Simulation summary

r2SCAN+rVV10 predicts that BiFeSe5Sr2 in Pnma has a total magnetic moment of 0.00 μB per formula unit.

HSE gives CoIrNiTa in I-4m2 (remark: another spin order may be lower) a total magnetic moment of 1.99 μB per formula unit.

r²SCAN predicts that La5PtZn4 in P4/mmm has a total magnetic moment of 0.2 μB per formula unit.

r²SCAN predicts that As2Ga4O9 in P2/m has a total magnetic moment of 0.00 μB per formula unit.

r2SCAN+rVV10 predicts that Bi2Pt2RhTe4 in P-3m1 has a total magnetic moment of 0.00 μB per formula unit.

GGA-PBE gives B3LuO6 in R3 a total magnetic moment of 0.00 μB per formula unit.

r²SCAN gives Rh2SnTi in I4/mmm a total magnetic moment of 0.00 μB per formula unit.

r²SCAN gives CuMnS4Sn in Imma a total magnetic moment of 4.00 μB per formula unit.

r2SCAN+U gives CuMg6Ni11O18 in P1 a total magnetic moment of 1.00 μB per formula unit.

r2SCAN+U+rVV10 predicts that TiN2O6 in P-1 has a total magnetic moment of 0.00 μB per formula unit.

r2SCAN+U predicts that Br5TlU in C2/c has a total magnetic moment of 0.00 μB per formula unit.

r²SCAN predicts that CrMnRbSe2 in P3m1 has a total magnetic moment of 0.00 μB per formula unit.